{"formula": "La5Al2Sb", "sg": "I4/mcm", "xc": "r2SCAN", "d ln μ/d ln V of the magnetic moment μ": 2.19, "bulk modulus of elasticity [GPa]": 44.5}